Simulation summary

Compound & Space group & Theory & Result \\
\hline
Ga1 La2 Si3 & Imm2, #44 & r2SCAN meta-GGA & Ga 4p orbital occupancy per atom 2.2; gallium 4p band centre (filled states only, Fermi level at zero) -3.39 eV; Si 3p orbital occupancy per atom 2.8; silicon 3p band centre (filled states only, Fermi level at zero) -3.62 eV \\
Gd1 Os1 Rh1 Si2 & I-4m2, #119 & r2SCAN meta-GGA & Gd 5d orbital occupancy per atom 2.1; gadolinium 5d band centre (filled states only, Fermi level at zero) -3.00 eV; Gd 4f orbital occupancy per atom 7.1; gadolinium 4f band centre (filled states only, Fermi level at zero) -5.17 eV; Os 5d orbital occupancy per atom 7.2; osmium 5d band centre (filled states only, Fermi level at zero) -2.84 eV \\
NaGd(SO4)2·H2O & P3221, #154 & r2SCAN meta-GGA & Gd 5d orbital occupancy per atom 1.1; barycentre of the filled part of the Gd 5d band referenced to the valence band edge E_v -3.79 eV; Gd 4f orbital occupancy per atom 7.0; barycentre of the filled part of the Gd 4f band referenced to the valence band edge E_v -2.42 eV; H 1s orbital occupancy per atom 0.3; barycentre of the filled part of the H 1s band referenced to the valence band edge E_v -6.58 eV \\
Hf2 N1 Ta1 Ti1 & P4/mmm, #123 & r2SCAN meta-GGA & N 2p orbital occupancy per atom 4.1; nitrogen 2p band centre (filled states only, Fermi level at zero) -5.05 eV \\
Cr2 Si1 V1 & Ama2, #40 & r2SCAN meta-GGA & V 3d orbital occupancy per atom 4.0; vanadium 3d band centre (filled states only, Fermi level at zero) -2.15 eV; Cr 3d orbital occupancy per atom 5.3; chromium 3d band centre (filled states only, Fermi level at zero) -2.20 eV; Si 3p orbital occupancy per atom 3.0; silicon 3p band centre (filled states only, Fermi level at zero) -4.17 eV \\
Ba2 La2 O13 Si4 & P-1, #2 & r2SCAN meta-GGA & Si 3p orbital occupancy per atom 0.9; barycentre of the filled part of the Si 3p band referenced to the valence band edge E_v -3.94 eV; O 2p orbital occupancy per atom 5.1; barycentre of the filled part of the O 2p band referenced to the valence band edge E_v -2.15 eV \\
Co1 Ge1 Tc1 Ti1 & F-43m, #216 & r2SCAN meta-GGA & Ge 4s orbital occupancy per atom 1.3; barycentre of the filled part of the Ge 4s band referenced to the valence band edge E_v -10.36 eV; Ge 4p orbital occupancy per atom 3.0; barycentre of the filled part of the Ge 4p band referenced to the valence band edge E_v -4.78 eV \\
Bi1 Hf1 & Pmmn, #59 & r²SCAN+rVV10 & Hf 5d orbital occupancy per atom 3.0; hafnium 5d band centre (filled states only, Fermi level at zero) -1.77 eV; Bi 6s orbital occupancy per atom 1.8; bismuth 6s band centre (filled states only, Fermi level at zero) -10.83 eV; Bi 6p orbital occupancy per atom 3.4; bismuth 6p band centre (filled states only, Fermi level at zero) -2.65 eV \\
Ge1 Sn1 Sr1 & P3m1, #156 & r2SCAN meta-GGA & Ge 4p orbital occupancy per atom 3.2; germanium 4p band centre (filled states only, Fermi level at zero) -3.21 eV \\
Ac1 I6 Na2 Rb1 & R3, #146 & r²SCAN+rVV10 & Rb 4p orbital occupancy per atom 6.0; barycentre of the filled part of the Rb 4p band referenced to the valence band edge E_v -9.51 eV; Ac 6d orbital occupancy per atom 1.7; Ac 5f orbital occupancy per atom 0.5; barycentre of the filled part of the Ac 5f band referenced to the valence band edge E_v -1.65 eV; I 5p orbital occupancy per atom 5.5 \\
Au1 Bi6 Rh1 & C2/m, #12 & r²SCAN+rVV10 & Rh 4d orbital occupancy per atom 8.5; rhodium 4d band centre (filled states only, Fermi level at zero) -2.62 eV; Au 5d orbital occupancy per atom 9.6; gold 5d band centre (filled states only, Fermi level at zero) -5.23 eV; Bi 6s orbital occupancy per atom 1.8; bismuth 6s band centre (filled states only, Fermi level at zero) -11.09 eV \\
Li3Ga2 & R-3m & r2SCAN meta-GGA & Ga 4s orbital occupancy per atom 1.2; gallium 4s band centre (filled states only, Fermi level at zero) -6.50 eV; Ga 4p orbital occupancy per atom 2.7; gallium 4p band centre (filled states only, Fermi level at zero) -2.54 eV \\
MgTi2Pt3 & Cmmm & r2SCAN meta-GGA & Ti 3d orbital occupancy per atom 2.9; titanium 3d band centre (filled states only, Fermi level at zero) -2.43 eV; Pt 5d orbital occupancy per atom 9.0; platinum 5d band centre (filled states only, Fermi level at zero) -4.18 eV \\
ZrFe3Co3Ga6 & P-1 & r2SCAN meta-GGA & Ga 4s orbital occupancy per atom 1.2; gallium 4s band centre (filled states only, Fermi level at zero) -6.93 eV; Ga 4p orbital occupancy per atom 2.4; gallium 4p band centre (filled states only, Fermi level at zero) -3.84 eV \\
N1 Sc3 Te3 & P21/c, #14 & r2SCAN meta-GGA & Sc 3d orbital occupancy per atom 1.6; barycentre of the filled part of the Sc 3d band referenced to the valence band edge E_v -2.90 eV; N 2p orbital occupancy per atom 4.2; barycentre of the filled part of the N 2p band referenced to the valence band edge E_v -3.54 eV; Te 5s orbital occupancy per atom 1.8; barycentre of the filled part of the Te 5s band referenced to the valence band edge E_v -11.01 eV \\
Al1 Nb3 V8 & P3m1, #156 & r2SCAN meta-GGA & Nb 4d orbital occupancy per atom 4.3; niobium 4d band centre (filled states only, Fermi level at zero) -1.66 eV; V 3d orbital occupancy per atom 4.0; vanadium 3d band centre (filled states only, Fermi level at zero) -1.39 eV; Al 3p orbital occupancy per atom 2.6; aluminum 3p band centre (filled states only, Fermi level at zero) -2.68 eV \\
Li1 Se3 Tl1 Zr1 & P21/m, #11 & r²SCAN+rVV10 & Tl 6s orbital occupancy per atom 1.9; barycentre of the filled part of the Tl 6s band referenced to the valence band edge E_v -4.54 eV; Tl 6p orbital occupancy per atom 0.9; Zr 4d orbital occupancy per atom 2.6; Se 4p orbital occupancy per atom 4.7; barycentre of the filled part of the Se 4p band referenced to the valence band edge E_v -2.28 eV \\
As3 La2 P1 Pd4 & P-4m2, #115 & r2SCAN meta-GGA & As 4s orbital occupancy per atom 1.6; arsenic 4s band centre (filled states only, Fermi level at zero) -11.57 eV; As 4p orbital occupancy per atom 3.6; arsenic 4p band centre (filled states only, Fermi level at zero) -3.81 eV; P 3p orbital occupancy per atom 3.5; phosphorus 3p band centre (filled states only, Fermi level at zero) -4.01 eV \\
MFM-300(V(IV)) (C16H6O10V2) & - & r²SCAN+rVV10 & O 2p orbital occupancy per atom 4.7; barycentre of the filled part of the O 2p band referenced to the valence band edge E_v -4.72 eV \\
C5H12O4 & I-4 & r²SCAN+rVV10 & C 2p orbital occupancy per atom 2.8; barycentre of the filled part of the C 2p band referenced to the valence band edge E_v -4.62 eV; H 1s orbital occupancy per atom 0.7; barycentre of the filled part of the H 1s band referenced to the valence band edge E_v -5.39 eV; O 2p orbital occupancy per atom 4.8; barycentre of the filled part of the O 2p band referenced to the valence band edge E_v -3.40 eV \\
C16H22O10Pb2 & P-1, #2 & r²SCAN+rVV10 & Pb 6s orbital occupancy per atom 1.9; barycentre of the filled part of the Pb 6s band referenced to the valence band edge E_v -6.08 eV; Pb 6p orbital occupancy per atom 0.9; barycentre of the filled part of the Pb 6p band referenced to the valence band edge E_v -3.90 eV; H 1s orbital occupancy per atom 0.6; barycentre of the filled part of the H 1s band referenced to the valence band edge E_v -5.64 eV \\
Hg1 O2 Yb1 & R-3m, #166 & r2SCAN meta-GGA & Yb 5d orbital occupancy per atom 1.3; ytterbium 5d band centre (filled states only, Fermi level at zero) -4.31 eV; Yb 4f orbital occupancy per atom 13.2; ytterbium 4f band centre (filled states only, Fermi level at zero) -1.70 eV; Hg 5d orbital occupancy per atom 9.9; mercury 5d band centre (filled states only, Fermi level at zero) -7.19 eV \\
N3 S2 Se1 Y6 & C2/m, #12 & r2SCAN meta-GGA & Y 4d orbital occupancy per atom 1.7; yttrium 4d band centre (filled states only, Fermi level at zero) -3.54 eV; N 2p orbital occupancy per atom 4.2; nitrogen 2p band centre (filled states only, Fermi level at zero) -3.85 eV; Se 4p orbital occupancy per atom 4.6; selenium 4p band centre (filled states only, Fermi level at zero) -4.67 eV \\
ordered Mg0.5Zn0.5Al & I-4m2, #119 & r2SCAN meta-GGA & Zn 3d orbital occupancy per atom 9.9; zinc 3d band centre (filled states only, Fermi level at zero) -7.75 eV; Al 3p orbital occupancy per atom 2.8; aluminum 3p band centre (filled states only, Fermi level at zero) -3.75 eV \\
Ca8GaAl2 & C2/m & r2SCAN meta-GGA & Ga 4s orbital occupancy per atom 1.6; gallium 4s band centre (filled states only, Fermi level at zero) -5.87 eV; Ga 4p orbital occupancy per atom 3.8; gallium 4p band centre (filled states only, Fermi level at zero) -1.19 eV; Al 3p orbital occupancy per atom 3.8; aluminum 3p band centre (filled states only, Fermi level at zero) -1.15 eV \\
La2 O6 Pd1 Zn1 & P21/c, #14 & r2SCAN meta-GGA & Pd 4d orbital occupancy per atom 7.9; barycentre of the filled part of the Pd 4d band referenced to the valence band edge E_v -3.50 eV; O 2p orbital occupancy per atom 4.9; barycentre of the filled part of the O 2p band referenced to the valence band edge E_v -2.35 eV \\
Cs1 Cu3 Mn1 Se4 & P21/m, #11 & r2SCAN meta-GGA & Se 4p orbital occupancy per atom 4.8; selenium 4p band centre (filled states only, Fermi level at zero) -3.06 eV \\
Ac3Pt4Si2 & C2/m & r2SCAN meta-GGA & Si 3p orbital occupancy per atom 2.8; silicon 3p band centre (filled states only, Fermi level at zero) -3.19 eV \\
Al4 Au3 La2 Ni1 & P-4m2, #115 & r2SCAN meta-GGA & La 5d orbital occupancy per atom 2.2; lanthanum 5d band centre (filled states only, Fermi level at zero) -2.34 eV; La 4f orbital occupancy per atom 0.2; lanthanum 4f band centre (filled states only, Fermi level at zero) -1.89 eV; Ni 3d orbital occupancy per atom 8.9; nickel 3d band centre (filled states only, Fermi level at zero) -1.63 eV \\
La4Rh12B3As & Im-3m & r2SCAN meta-GGA & B 2p orbital occupancy per atom 2.3; boron 2p band centre (filled states only, Fermi level at zero) -4.22 eV; As 4s orbital occupancy per atom 1.4; arsenic 4s band centre (filled states only, Fermi level at zero) -12.91 eV; As 4p orbital occupancy per atom 3.4; arsenic 4p band centre (filled states only, Fermi level at zero) -5.07 eV \\
Ag1 Br5 Cd1 K2 & Cmc21, #36 & r²SCAN+rVV10 & Br 4p orbital occupancy per atom 5.7; barycentre of the filled part of the Br 4p band referenced to the valence band edge E_v -1.73 eV \\
Al3 Sc2 V1 & R-3m, #166 & r2SCAN meta-GGA & Sc 3d orbital occupancy per atom 1.8; scandium 3d band centre (filled states only, Fermi level at zero) -1.42 eV; V 3d orbital occupancy per atom 3.9; vanadium 3d band centre (filled states only, Fermi level at zero) -1.23 eV; Al 3p orbital occupancy per atom 2.5; aluminum 3p band centre (filled states only, Fermi level at zero) -2.83 eV \\